DFT results

HSE06 run on Hg3BeTe4 (P-43m) finished: calculated band gap = 0.93 eV
HSE06 run on BiGaGe7O18 (P42nm) finished: calculated band gap = 2.01 eV
HSE06 run on SnP2N4 (Cmm2) finished: calculated band gap = 3.83 eV
r²SCAN run on SrMn4P2 (Cmmm) finished: calculated band gap = 0.00 eV